DFT results

1. Ti6Mn4FeRu (#139): GGA-PBEsol unit-cell volume 310.7 Å³, number of formula units Z 2, volume per atom 12.95 Å³
2. ordered Hf0.5Zr0.5Se2 (#7): MACE-MPA-0+D3(BJ) (machine-learned potential) conventional cell volume (12 atoms) 265.5 Å³, volume per atom 22.12 Å³
3. Ag2CuAl (P2/m): EAM (force field) (remark: doubtful) unit cell volume 127.3 Å³, number of formula units Z 2, volume per atom 15.91 Å³
4. Ba4SbTe2I (I4/mmm): r2SCAN meta-GGA conventional cell volume (16 atoms) 715.3 Å³
5. FePt6 (#71): GGA-PBEsol conventional cell volume (14 atoms) 204.6 Å³, volume per atom 14.61 Å³
6. CrOsO4 (#14): r2SCAN+U conventional cell volume (12 atoms) 125.4 Å³
7. Ba2TiSnO6 (P4/mmm): GGA-PBEsol unit cell volume 133.8 Å³, number of atoms in the cell 10, volume per atom 13.38 Å³
8. CuSe6Cl2 (#2): r2SCAN+rVV10 volume of the unit cell (9 atoms) 224.5 Å³